Calculated properties

rubidium potassium palladium arsenide (RbKPdAs$_2$) in Cmcm by HSEsol => unit cell volume (Z = 4) 567.0 Å³
NaCu(SO4)F in C2/c by r2SCAN meta-GGA => unit cell volume 371.2 Å³, number of formula units Z 4
TaV3Pd4 in Pmm2 by MS0 => unit cell volume 116.4 Å³, number of atoms in the cell 8
Al$_2$CO in R3m by DFT (PBEsol) => unit cell volume (hexagonal axes) 136.7 Å³, number of atoms in the cell 12
Ti-W compound TiW in Cmmm by r2SCAN meta-GGA => unit cell volume (Z = 2) 64.03 Å³
HfGeO$_4$ in I4$_1$/a by PET-OMat-S (machine-learned potential) => unit cell volume 253.1 Å³, number of formula units Z 4
Li-Ti-Al compound Li$_7$Ti$_2$Al$_3$ in P4mm by r2SCAN meta-GGA => unit cell volume 208.1 Å³, number of formula units Z 1
P2O3 in Fd-3m by DFT-LDA => unit cell volume 1218 Å³, number of atoms in the cell 80
NaCaP in F-43m by PET-MAD-S 1.6 (machine-learned potential) => unit cell volume 308.3 Å³, number of atoms in the cell 12
copper sulfide (CuS$_2$) in Pnnm by PET-OMat-S (machine-learned potential) => unit cell volume (6 atoms) 99.74 Å³
B20 AuBe by r2SCAN meta-GGA => unit cell volume (Z = 4) 103.0 Å³, volume per atom 12.87 Å³
zirconium manganese germanide (ZrMn$_6$Ge$_6$) in P6/mmm by r2SCAN meta-GGA => unit cell volume 183.8 Å³, number of atoms in the cell 13, volume per atom 14.14 Å³
Ca-In-Bi compound CaIn$_2$Bi in P4/mmm by r2SCAN meta-GGA => unit cell volume 112.5 Å³, number of atoms in the cell 4, volume per atom 28.13 Å³
Ga$_2$AlB$_3$N$_6$ in Amm2 by PBE+D3(BJ) => unit cell volume (Z = 2) 274.7 Å³
Y2Hf2NbN6 in C2/m by r2SCAN meta-GGA => unit cell volume 294.4 Å³, number of atoms in the cell 22, volume per atom 13.38 Å³
potassium lithium uranium telluride (K$_3$LiU$_2$Te$_6$) in C2/m by r2SCAN+rVV10 => unit cell volume 843.1 Å³, number of atoms in the cell 24